Calculated properties

crystal, symmetry, method, result
PdTeIBr, "P-1, No. 2", r2SCAN+rVV10, mean atoms-in-molecules (AIM) charge on Pd -0.03 e; mean atoms-in-molecules (AIM) charge on Te 0.58 e; mean atoms-in-molecules (AIM) charge on I -0.15 e; mean atoms-in-molecules (AIM) charge on Br -0.39 e
VO4Se, "P2_1/c, No. 14", r2SCAN+U, mean atoms-in-molecules (AIM) charge on V 2.17 e; mean atoms-in-molecules (AIM) charge on Se 2.15 e; mean atoms-in-molecules (AIM) charge on O -1.08 e
BiPt10Y, "Pmmm, No. 47", r²SCAN, mean atoms-in-molecules (AIM) charge on Y 1.99 e; mean atoms-in-molecules (AIM) charge on Pt -0.31 e; mean atoms-in-molecules (AIM) charge on Bi 1.12 e
ThKSb2Se6, "P2_1/c, No. 14", r2SCAN+rVV10, mean atoms-in-molecules (AIM) charge on K 0.82 e; mean atoms-in-molecules (AIM) charge on Th 2.23 e; mean atoms-in-molecules (AIM) charge on Sb 1.00 e; mean atoms-in-molecules (AIM) charge on Se -0.84 e
Zr2GaC, R-3m, r²SCAN, mean atoms-in-molecules (AIM) charge on Zr 1.66 e; mean atoms-in-molecules (AIM) charge on Ga -1.14 e; mean atoms-in-molecules (AIM) charge on C -2.18 e
TiTe, "I4_1md, No. 109", r²SCAN, mean atoms-in-molecules (AIM) charge on Ti 1.22 e; mean atoms-in-molecules (AIM) charge on Te -1.22 e
tetragonal InKRb2F6, -, r²SCAN, mean atoms-in-molecules (AIM) charge on Rb 0.91 e; mean atoms-in-molecules (AIM) charge on K 0.89 e; mean atoms-in-molecules (AIM) charge on In 2.17 e; mean atoms-in-molecules (AIM) charge on F -0.81 e
NpLuO3, "Pnma, No. 62", r2SCAN+U, mean atoms-in-molecules (AIM) charge on Lu 2.15 e; mean atoms-in-molecules (AIM) charge on Np 2.11 e; mean atoms-in-molecules (AIM) charge on O -1.42 e
V9O25P, "I-4, No. 82", r²SCAN, mean atoms-in-molecules (AIM) charge on V 2.36 e; mean atoms-in-molecules (AIM) charge on P 3.90 e; mean atoms-in-molecules (AIM) charge on O -1.01 e
NpPb2Tl3Se6, "C2/m, No. 12", r2SCAN+rVV10, mean atoms-in-molecules (AIM) charge on Tl 0.56 e; mean atoms-in-molecules (AIM) charge on Pb 0.96 e; mean atoms-in-molecules (AIM) charge on Np 1.84 e; mean atoms-in-molecules (AIM) charge on Se -0.90 e
GaCr3C, "Pm-3m, No. 221", r²SCAN, mean atoms-in-molecules (AIM) charge on Cr 0.81 e; mean atoms-in-molecules (AIM) charge on Ga -0.55 e; mean atoms-in-molecules (AIM) charge on C -1.87 e
NiLaBaS3, "Cmcm, No. 63", r2SCAN+rVV10, mean atoms-in-molecules (AIM) charge on Ba 1.47 e; mean atoms-in-molecules (AIM) charge on La 1.85 e; mean atoms-in-molecules (AIM) charge on Ni 0.43 e; mean atoms-in-molecules (AIM) charge on S -1.25 e
InPd4Ca2As3, "P-4m2, No. 115", r²SCAN, mean atoms-in-molecules (AIM) charge on Ca 1.45 e; mean atoms-in-molecules (AIM) charge on Pd -0.52 e; mean atoms-in-molecules (AIM) charge on In 0.54 e; mean atoms-in-molecules (AIM) charge on As -0.45 e
CePb2KBr8, "P2/m, No. 10", r2SCAN+U, mean atoms-in-molecules (AIM) charge on K 0.85 e; mean atoms-in-molecules (AIM) charge on Pb 1.25 e; mean atoms-in-molecules (AIM) charge on Ce 2.01 e; mean atoms-in-molecules (AIM) charge on Br -0.67 e
HgK2Po2, "Ibam, No. 72", r2SCAN+rVV10, mean atoms-in-molecules (AIM) charge on K 0.79 e; mean atoms-in-molecules (AIM) charge on Hg -0.03 e; mean atoms-in-molecules (AIM) charge on Po -0.78 e
SnAuMg2, "P4/mmm, No. 123", r²SCAN, mean atoms-in-molecules (AIM) charge on Mg 1.57 e; mean atoms-in-molecules (AIM) charge on Au -2.03 e; mean atoms-in-molecules (AIM) charge on Sn -1.11 e
Sn3NiZr5, "P6_3/mcm, No. 193", r²SCAN, mean atoms-in-molecules (AIM) charge on Zr 1.22 e; mean atoms-in-molecules (AIM) charge on Ni -1.40 e; mean atoms-in-molecules (AIM) charge on Sn -1.57 e
PaAc2Cs2S6, "C2/m, No. 12", r2SCAN+rVV10, mean atoms-in-molecules (AIM) charge on Cs 0.82 e; mean atoms-in-molecules (AIM) charge on Ac 2.07 e; mean atoms-in-molecules (AIM) charge on Pa 2.25 e; mean atoms-in-molecules (AIM) charge on S -1.34 e
WTlRbCl6, "P-31c, No. 163", r2SCAN+U+rVV10, mean atoms-in-molecules (AIM) charge on Rb 0.88 e; mean atoms-in-molecules (AIM) charge on Tl 0.79 e; mean atoms-in-molecules (AIM) charge on W 2.15 e; mean atoms-in-molecules (AIM) charge on Cl -0.64 e
ULiRb2Te4, "P2/m, No. 10", r2SCAN+rVV10, mean atoms-in-molecules (AIM) charge on Rb 0.77 e; mean atoms-in-molecules (AIM) charge on Li 0.91 e; mean atoms-in-molecules (AIM) charge on U 1.78 e; mean atoms-in-molecules (AIM) charge on Te -1.06 e
Ca3PI3, "I4_132, No. 214", r2SCAN+rVV10, mean atoms-in-molecules (AIM) charge on Ca 1.48 e; mean atoms-in-molecules (AIM) charge on P -2.06 e; mean atoms-in-molecules (AIM) charge on I -0.79 e
Cu2KRbF8, "I-4, No. 82", r²SCAN, mean atoms-in-molecules (AIM) charge on Rb 0.93 e; mean atoms-in-molecules (AIM) charge on K 0.92 e; mean atoms-in-molecules (AIM) charge on Cu 1.58 e; mean atoms-in-molecules (AIM) charge on F -0.63 e
CuNi3, "Pmmm, No. 47", r²SCAN, mean atoms-in-molecules (AIM) charge on Ni -0.01 e; mean atoms-in-molecules (AIM) charge on Cu 0.02 e
AuNi2, "Fd-3m, No. 227", r²SCAN, mean atoms-in-molecules (AIM) charge on Ni 0.12 e; mean atoms-in-molecules (AIM) charge on Au -0.25 e